DFT results

| formula | space group | case | method | remark | result |
|---|---|---|---|---|---|
| PtTeSe/Mo₀.₅W₀.₅S₂ vdW heterojunction | - | - | r²SCAN+rVV10 | - | interlayer adhesion energy 16.1 meV Å⁻²; interlayer distance 3.37 angstrom; interface dipole (ID) 0.0549 eV |
| Cu₃Ni | Pm3̄m | T = 600 K | DFT-r2SCAN | metallic, and in good metals electrons carry most of the heat; by r2SCAN, their part is 240 W/(m K) at 300 K; the lattice part leaves out scattering by electrons, so may be too high | lattice heat conductivity 7.9 W m⁻¹ K⁻¹; lattice thermal conductivity without isotope scattering 8.0 W m⁻¹ K⁻¹; phonon thermal conductivity for a grain size of 100 nm 7.2 W m⁻¹ K⁻¹; thermal diffusivity due to phonons 2.2 mm²/s; isochoric heat capacity Cv 3.66 MJ/(m³ K); heat-capacity-weighted anharmonic phonon linewidth as a percentage of frequency 2.9 |
| Au₂Mg₂Y | P2₁/m | - | DFT-r2SCAN | - | bare conduction-electron plasma energy E_p 4.20 eV; minimum unscreened plasma energy over polarizations 3.76 eV; lowest plasmon energy 11.22 eV; plasmonic FOM (−Re ε/Im ε) at 633 nm 0.66; total solar absorptance of an opaque surface 33 %; visible light transmittance of a 10 nm film 34 % |
| CuGd₃SiS₇ | P6₃ | - | r²SCAN shifted to the HSE06 gap | - | real part of the refractive index at 589 nm with the electric field perpendicular to c 2.78; index of refraction along c at a wavelength of 589 nm 2.68 |
| HfCrCN | Fdd2 | - | MACE-MPA-0 (machine-learned potential) | - | V/N 10 Å3/atom |
| V4O9(OH) | Aem2 | - | r²SCAN+U | - | volumetric mass density 3.28 g/cc; formation energy with respect to competing phases 38 meV/atom |
| Ag2GaAlO4 | P-3m1 | Ga on Ag's site | DFT-HSE06 | further charges may be stable | charge-state transition level (+/2+) referenced to the VBM 0.95 eV; charge-state transition level (+/2+) under the CBM 1.47 eV; charge-state transition level (0/+) referenced to the VBM 1.05 eV; charge-state transition level (0/+) under the CBM 1.37 eV |
| SnMg₅Se₄Te₂ | Pmm2 | - | DFT-r2SCAN | - | calculated energy band gap 0.0 eV |
| IrGe₂ | C2/m | - | DFT-r2SCAN | - | elastic stiffness C44 87.2 GPa; elastic stiffness C55 91.7 GPa; elastic stiffness C66 83.2 GPa; elastic stiffness C15 -1.4 GPa; elastic stiffness C25 -1.6 GPa; elastic stiffness C35 9.6 GPa |
| RbOH·H₂O | Cmc2₁ | potassium incorporated on the rubidium sublattice, under the most favorable growth conditions for the defect | r²SCAN with HSE06 band edges | - | formation energy in the 0 charge state with the Fermi level at the valence band maximum 0.04 eV |
| CSi₄ | Imm2 | - | DFT-PBEsol | - | incompressibility 110 GPa |
| La2PdCu3Sb4 | P-4m2 | - | DFT-r2SCAN | - | La 5d orbital occupancy per atom 2.1; occupied La 5d band center relative to the Fermi level -2.85 eV; La 4f orbital occupancy per atom 0.2; occupied La 4f band center relative to the Fermi level -1.65 eV; Pd 4d orbital occupancy per atom 9.4; occupied Pd 4d band center relative to the Fermi level -3.29 eV |